Computed values

Calculations on Ba2In2Se5 (Pbca) (lattice parameters and atomic positions from r2SCAN+rVV10) with r2SCAN+rVV10 with independent particles and HSE06's gap, where absorption reaches 1 per μm yield a calculated optical bandgap (E_g^opt) of 2.50 eV.